Simulation summary

Formula	Space group	Theory	Result	expt.
AgGa3Sn4Sr2	P-4m2	DFT-r2SCAN	energy above the ground-state hull 71 meV/atom; atomisation energy per atom 3.14 eV atom⁻¹; N(E_F) 0.28 per eV per atom; bare Sommerfeld coefficient 6.6 mJ/(mol K²); mass density 6.16 g/cc; SOC-corrected formation energy -0.339 eV atom⁻¹	-
MnRuSb6	C2/m	r2SCAN+rVV10	energy above the ground-state hull 15 meV/atom; atomisation energy per atom 3.52 eV atom⁻¹; N(E_F) 0.03 per eV per atom; bare Sommerfeld coefficient 0.64 mJ/(mol K²); mass density 7.16 g/cc; SOC-corrected formation energy -0.153 eV atom⁻¹	-
Au3La2PtZn4	P-4m2	DFT-r2SCAN	energy above the ground-state hull 43 meV/atom; atomisation energy per atom 3.63 eV atom⁻¹; N(E_F) 0.57 per eV per atom; bare Sommerfeld coefficient 13.4 mJ/(mol K²); mass density 10.79 g/cc; SOC-corrected formation energy -0.671 eV atom⁻¹	-
BaSrCa2Ni	P4/mmm	DFT-r2SCAN	energy above the ground-state hull 78 meV/atom; atomisation energy per atom 2.51 eV atom⁻¹; N(E_F) 0.65 per eV per atom; bare Sommerfeld coefficient 7.70 mJ/(mol K²); mass density 3.03 g/cc	-
V2Pd9Ag	P4/mmm	DFT-r2SCAN	energy above the ground-state hull 5 meV/atom; atomisation energy per atom 4.31 eV atom⁻¹; N(E_F) 0.95 per eV per atom; bare Sommerfeld coefficient 26.9 mJ/(mol K²); mass density 10.9 g/cc	-
Ag3Mo2O8	Cmce	DFT-r2SCAN	energy above the ground-state hull 31 meV/atom; atomisation energy per atom 4.63 eV atom⁻¹; N(E_F) 0.19 per eV per atom; bare Sommerfeld coefficient 5.9 mJ/(mol K²); mass density 5.52 g/cc	-
Fe5Si3	Cmmm	DFT-r2SCAN	energy above the ground-state hull 38 meV/atom; atomisation energy per atom 4.87 eV atom⁻¹; N(E_F) 0.24 per eV per atom; bare Sommerfeld coefficient 4.48 mJ/(mol K²); mass density 7.24 g/cc	Fe5Si3 (Mn5Si3 type, P63/mcm): density 6.46 g/cm³
Na3OsBr8	C222	r2SCAN+rVV10	energy above the ground-state hull 86 meV/atom; atomisation energy per atom 2.91 eV atom⁻¹; N(E_F) 0.40 per eV per atom; bare Sommerfeld coefficient 11.4 mJ/(mol K²); mass density 4.19 g/cc; SOC-corrected formation energy -0.922 eV atom⁻¹	-
Be2H8NaPu	P-3	DFT-r2SCAN	energy above the ground-state hull 24 meV/atom; atomisation energy per atom 2.86 eV atom⁻¹; N(E_F) 0.03 per eV per atom; bare Sommerfeld coefficient 0.8 mJ/(mol K²); mass density 3.86 g/cc; SOC-corrected formation energy -0.291 eV atom⁻¹	-
Ba3AuAs	C2/m	r2SCAN+rVV10	energy above the ground-state hull 79 meV/atom; atomisation energy per atom 3.63 eV atom⁻¹; N(E_F) 0.60 per eV per atom; bare Sommerfeld coefficient 7.00 mJ/(mol K²); mass density 6.12 g/cc; SOC-corrected formation energy -0.917 eV atom⁻¹	-
FePt6Zn5	Immm	DFT-r2SCAN	energy above the ground-state hull 12 meV/atom; atomisation energy per atom 4.41 eV atom⁻¹; N(E_F) 0.26 per eV per atom; bare Sommerfeld coefficient 7.3 mJ/(mol K²); mass density 15.19 g/cc; SOC-corrected formation energy -0.543 eV atom⁻¹	-
CuFe2Ga	I4/mmm	DFT-r2SCAN	energy above the ground-state hull 50 meV/atom; atomisation energy per atom 4.09 eV atom⁻¹; N(E_F) 0.35 per eV per atom; bare Sommerfeld coefficient 3.28 mJ/(mol K²); mass density 8.34 g/cc	-
AsAu7	Fm-3m	DFT-r2SCAN	energy above the ground-state hull 130 meV/atom; atomisation energy per atom 3.23 eV atom⁻¹; N(E_F) 0.29 per eV per atom; bare Sommerfeld coefficient 5.44 mJ/(mol K²); mass density 17 g/cc; SOC-corrected formation energy 0.127 eV atom⁻¹	-
Hf2Ni4P4Zr	Pm	DFT-r2SCAN	energy above the ground-state hull 82 meV/atom; atomisation energy per atom 5.63 eV atom⁻¹; N(E_F) 0.18 per eV per atom; bare Sommerfeld coefficient 4.6 mJ/(mol K²); mass density 8.39 g/cc; SOC-corrected formation energy -1.033 eV atom⁻¹	-
BaPtZn3	Imma	DFT-r2SCAN	energy above the ground-state hull 0.0 meV/atom; atomisation energy per atom 2.94 eV atom⁻¹; N(E_F) 0.59 per eV per atom; bare Sommerfeld coefficient 6.95 mJ/(mol K²); mass density 7.80 g/cc; SOC-corrected formation energy -0.513 eV atom⁻¹	-
BaSb4Sn3	Pnma	r2SCAN+rVV10	energy above the ground-state hull 0.0 meV/atom; atomisation energy per atom 3.35 eV atom⁻¹; N(E_F) 0.03 per eV per atom; bare Sommerfeld coefficient 0.56 mJ/(mol K²); mass density 6.03 g/cc; SOC-corrected formation energy -0.373 eV atom⁻¹	-
AgPdSbTe3	Pnma	r2SCAN+rVV10	energy above the ground-state hull 64 meV/atom; atomisation energy per atom 3.16 eV atom⁻¹; N(E_F) 0.15 per eV per atom; bare Sommerfeld coefficient 2.16 mJ/(mol K²); mass density 7.48 g/cc; SOC-corrected formation energy -0.163 eV atom⁻¹	-
TaNb6Co6	R-3m	DFT-r2SCAN	energy above the ground-state hull 34 meV/atom; atomisation energy per atom 5.86 eV atom⁻¹; N(E_F) 0.91 per eV per atom; bare Sommerfeld coefficient 27.8 mJ/(mol K²); mass density 9.77 g/cc; SOC-corrected formation energy -0.101 eV atom⁻¹	-
AgAuTi	P4/nmm	DFT-r2SCAN	energy above the ground-state hull 50 meV/atom; atomisation energy per atom 3.93 eV atom⁻¹; N(E_F) 0.45 per eV per atom; bare Sommerfeld coefficient 3.21 mJ/(mol K²); mass density 11.48 g/cc; SOC-corrected formation energy -0.285 eV atom⁻¹	-
ordered In0.75Al0.25Te	Pmn2_1	r2SCAN+rVV10	energy above the ground-state hull 111 meV/atom; atomisation energy per atom 3.05 eV atom⁻¹; N(E_F) 0.25 per eV per atom; bare Sommerfeld coefficient 1.18 mJ/(mol K²); mass density 5.60 g/cc; SOC-corrected formation energy -0.326 eV atom⁻¹	-
GeNi2Sr	P6_3/mmc	DFT-r2SCAN	energy above the ground-state hull 2 meV/atom; atomisation energy per atom 4.16 eV atom⁻¹; N(E_F) 0.55 per eV per atom; bare Sommerfeld coefficient 5.20 mJ/(mol K²); mass density 6.06 g/cc	-
Ti3ZnZr	Cmcm	DFT-r2SCAN	energy above the ground-state hull 48 meV/atom; atomisation energy per atom 4.32 eV atom⁻¹; N(E_F) 0.87 per eV per atom; bare Sommerfeld coefficient 10.30 mJ/(mol K²); mass density 5.58 g/cc	-
PtSn2Y6	P-62m	DFT-r2SCAN	energy above the ground-state hull 35 meV/atom; atomisation energy per atom 4.92 eV atom⁻¹; N(E_F) 0.56 per eV per atom; bare Sommerfeld coefficient 11.88 mJ/(mol K²); mass density 6.38 g/cc; SOC-corrected formation energy -0.814 eV atom⁻¹	-
AlB2Mg2Rh5	P4/mbm	DFT-r2SCAN	energy above the ground-state hull 0.0 meV/atom; atomisation energy per atom 5.42 eV atom⁻¹; N(E_F) 0.25 per eV per atom; bare Sommerfeld coefficient 5.9 mJ/(mol K²); mass density 8.04 g/cc	-